| compound | space group | functional | result |
|---|---|---|---|
| Ru2IrO5 | Pmn21 | r²SCAN | volume of the conventional unit cell 169.0 Å³; number of atoms in the cell 16 |
| NiPt3Pd8Tl4 | I4/mmm | PBEsol | volume of the conventional unit cell 512.0 Å³; number of atoms in the cell 32; volume per atom 16.00 Å³ |